Simulation summary

B3N2P (I-4m2, No. 119), under uniaxial strain of +1.5% in the [100] direction; DFT-PBEsol; c-axis lattice parameter 11.82 angstrom; mass density 3.294 g/cm³; mean nearest-neighbour (NN) spacing 1.671 angstrom; shortest P nearest-neighbour distance 1.865 angstrom; first-shell P bond distance (max.) 1.875 angstrom; average strain perpendicular to the loading direction -0.206 %
Au2Cd3 (R-3m); DFT-r2SCAN (remark: doubtful); c-axis lattice parameter 35.76 angstrom
La4Pd2Zn2BC (I4/mmm, No. 139), under uniaxial strain of +2.4% in the [100] direction; DFT-r2SCAN; c-axis lattice parameter 8.048 angstrom; mass density 6.516 g/cm³; mean nearest-neighbour (NN) spacing 2.494 angstrom; shortest B nearest-neighbour distance 1.939 angstrom; first-shell B bond distance (max.) 1.939 angstrom; average strain perpendicular to the loading direction -0.864 %